Simulation summary

r2SCAN+D3(BJ) gives Sr<sub>3</sub>Sc<sub>2</sub>Cu<sub>2</sub>O<sub>5</sub>Se<sub>2</sub> in I4/mmm, No. 139 a unit-cell volume of 441.0 Å³ and a number of formula units Z of 2.
MACE-MPA-0 (machine-learned potential) predicts that TlCsI2 in R3m has a cell volume V (hexagonal axes) of 627.7 Å³ and a number of formula units Z of 3.
r2SCAN+D3(BJ) gives Zr<sub>3</sub>TiS<sub>2</sub>Se<sub>6</sub> in C2/m, No. 12 a cell volume of 577.0 Å³, a number of atoms in the cell of 24 and a volume per atom of 24.04 Å³.
r2SCAN predicts that Sc2FeIn4Sn2 in I4/mmm has a cell volume V (18 atoms) of 402.2 Å³.
PBE predicts that Nd<sub>3</sub>Fe<sub>3</sub>Si<sub>8</sub> in Immm, No. 71 has a unit cell volume of 459.5 Å³, a number of atoms in the cell of 28 and a volume per atom of 16.41 Å³.
MS2 gives LiHfIrSn in F-43m, No. 216 a unit cell volume (Z = 4) of 260.4 Å³.
HSE06 predicts that Sn2Pb2In4K3Rb in I4mm has a cell volume of 844.4 Å³ and a number of atoms in the cell of 24.
r2SCAN gives HfWSi in P-62m a unit cell volume (Z = 3) of 147.4 Å³.
r2SCAN predicts that Ba<sub>6</sub>AgIn<sub>2</sub>N in P2<sub>1</sub>/c, No. 14 has a unit cell volume (Z = 2) of 813.0 Å³.
PBEsol gives SrZnAgSn<sub>2</sub> in I-4m2, No. 119 a unit cell volume (10 atoms) of 243.6 Å³ and a volume per atom of 24.36 Å³.
r2SCAN gives CaCo2GeN in Cmcm a unit cell volume of 270.2 Å³ and a number of atoms in the cell of 20.
PBEsol gives Ti<sub>3</sub>V<sub>2</sub>N<sub>5</sub> in P6<sub>3</sub>/mmc, No. 194 a cell volume V (20 atoms) of 179.2 Å³.